{"formula": "Ba5Ga2Al3Sn", "sg": "P-6m2", "xc": "r2SCAN", "interband ε2 (0.5 eV)": 19, "interband ε2 (0.75 eV)": 14, "interband ε2 (1 eV)": 23, "interband ε2 (1.25 eV)": 27, "interband ε2 (1.5 eV)": 20, "interband ε2 (2 eV)": 19}
{"formula": "MnCoSr₂O₆", "sg": "#139", "xc": "r2SCAN+U", "interband ε2 (3 eV)": 4.7, "interband ε2 (5 eV)": 2.3}
{"formula": "dyscrasite (Ag₃Sb)", "sg": "#25", "xc": "r2SCAN", "interband ε2 (0.5 eV)": 71, "interband ε2 (0.75 eV)": 36, "interband ε2 (1 eV)": 30, "interband ε2 (1.25 eV)": 36, "interband ε2 (1.5 eV)": 22, "interband ε2 (2 eV)": 18}
{"formula": "PtPd₄W", "sg": "#10", "xc": "r2SCAN", "interband ε2 (3 eV)": 16, "interband ε2 (5 eV)": 6.5}
{"formula": "Pd₂₀Sb₇", "sg": "#148", "xc": "r2SCAN", "interband ε2 (3 eV)": 10, "interband ε2 (5 eV)": 6.2}
{"formula": "Sr2In3Sn2", "sg": "C2/m", "xc": "r2SCAN", "interband ε2 (3 eV)": 10, "interband ε2 (5 eV)": 4.4}
{"formula": "Sr2Au3Zn", "sg": "Fmmm", "xc": "r2SCAN", "interband ε2 (3 eV)": 5.5, "interband ε2 (5 eV)": 4.3}
{"formula": "BaYS2", "sg": "R3m", "xc": "r2SCAN+rVV10", "interband ε2 (0.5 eV)": 0.44, "interband ε2 (0.75 eV)": 13, "interband ε2 (1 eV)": 11, "interband ε2 (1.25 eV)": 6.3, "interband ε2 (1.5 eV)": 3.7, "interband ε2 (2 eV)": 1.4}
{"formula": "CaY2Au4In", "sg": "R-3m", "xc": "r2SCAN", "interband ε2 (3 eV)": 8.3, "interband ε2 (5 eV)": 5.3}
{"formula": "Ag₆NiMg₅", "sg": "#71", "xc": "r2SCAN", "interband ε2 (0.5 eV)": 67, "interband ε2 (0.75 eV)": 43, "interband ε2 (1 eV)": 31, "interband ε2 (1.25 eV)": 29, "interband ε2 (1.5 eV)": 20, "interband ε2 (2 eV)": 10}
{"formula": "ZrCu₂Rb₂Se₄", "sg": "#12", "xc": "r2SCAN+rVV10", "interband ε2 (0.5 eV)": 0.58, "interband ε2 (0.75 eV)": 0.29, "interband ε2 (1 eV)": 1.1, "interband ε2 (1.25 eV)": 1.2, "interband ε2 (1.5 eV)": 4.0, "interband ε2 (2 eV)": 7.5}
{"formula": "SnPd₅Hf", "sg": "#123", "xc": "r2SCAN", "interband ε2 (0.5 eV)": 4.1, "interband ε2 (0.75 eV)": 21, "interband ε2 (1 eV)": 28, "interband ε2 (1.25 eV)": 22, "interband ε2 (1.5 eV)": 28, "interband ε2 (2 eV)": 41}
{"formula": "FeMnTiHf", "sg": "#99", "xc": "r2SCAN", "interband ε2 (0.5 eV)": 38, "interband ε2 (0.75 eV)": 27, "interband ε2 (1 eV)": 21, "interband ε2 (1.25 eV)": 21, "interband ε2 (1.5 eV)": 17, "interband ε2 (2 eV)": 14}
{"formula": "V2Mn2Ga", "sg": "I4mm", "xc": "r2SCAN", "interband ε2 (3 eV)": 19, "interband ε2 (5 eV)": 9.2}
{"formula": "SnBaTe₂F", "sg": "#129", "xc": "r2SCAN+rVV10", "interband ε2 (3 eV)": 8.3, "interband ε2 (5 eV)": 5.1}
{"formula": "NiCoZrHf", "sg": "#216", "xc": "r2SCAN", "interband ε2 (0.5 eV)": 58, "interband ε2 (0.75 eV)": 48, "interband ε2 (1 eV)": 26, "interband ε2 (1.25 eV)": 20, "interband ε2 (1.5 eV)": 18, "interband ε2 (2 eV)": 17}